DFT results

formula  symmetry  method  bulk modulus K [GPa]
LaRuGa4  Pmma, no. 51  r²SCAN  94
Mg5Pt4Cu  P4/mmm  r²SCAN  120
BiIn4Te3  I4/mmm  r2SCAN+rVV10  50
Bi2InSe4I  C2/m, no. 12  r2SCAN+rVV10  30
MnCuAl2  I4/mmm, no. 139  r²SCAN  109
NaInTiF6  P312, no. 149  PET-OMat-S (machine-learned potential)  22
ZrNiZn2  Pmmn  r²SCAN  131
Pt4Si  Pbcm  r²SCAN  237
RuIr7  Fm-3m, no. 225  HSE06  393
AgCo4Ni3  P3m1  r²SCAN  189
Zr4TaNbN6  Pm, no. 6  r²SCAN  283
CrMn3Al2B4  Pmm2  r²SCAN  163
Nb2RhTe4  C2/m, no. 12  r²SCAN  84
PtPd2  I4/mmm, no. 139  PET-OMAD-S (machine-learned potential)  225
Ta4NbMo5  P4/mmm  SevenNet-l3i5 (machine-learned potential)  229
Ba3MgTiWO9  P63mc, no. 186  r²SCAN  120